Fe11TiO16 [Pnnm] by r²SCAN+U => conventional cell volume (56 atoms) 604.8 Å³
Ba2MgN6Si6O6 [R-3] by r2SCAN meta-GGA => unit-cell volume (hexagonal axes) 857.0 Å³, number of formula units Z 3
rutile (titania) by Buckingham (force field) => cell volume V 60.73 Å³, number of formula units Z 2
CuO (copper(II) oxide) [Cccm] by HSEsol => unit cell volume 228.5 Å³, number of atoms in the cell 24
W2SnSe5Te [Cm] by rVV10 => unit-cell volume 445.3 Å³, number of formula units Z 2
Zr4Co4ZnAg [C2/m] by HSE06 hybrid DFT (remark: doubtful: the cells may be in different spin or electronic states, so their differences needn't come from the stated change) => volume of the unit cell (20 atoms) 317.1 Å³
ordered Sn0.25Ge0.75Sb [P-3m1] by DFT (PBE) => unit cell volume 209.2 Å³, number of atoms in the cell 8
Ra2CrTaO6 [Fm-3m] by HSE06 hybrid DFT => volume of the unit cell 540.0 Å³, number of atoms in the cell 40